First-principles data

With DFT-r2SCAN, we obtain for the (130) surface of Zr4GaN2 (Cmcm) (ending in Ga over Zr) a displacement of surface gallium atoms away from the middle of the slab of 0.21 Å.
Calculations on Rb3BAs2 (C2/c) with DFT-PBEsol yield a lowest ω_opt(Γ) (< 0 if imaginary) of 43.50 cm⁻¹.